{"compound": "tetragonal HfZr2Au", "space_group": "P4_2/mmc", "method": "DFT-PBEsol", "room-temperature resistivity [micro-ohm cm]": 48}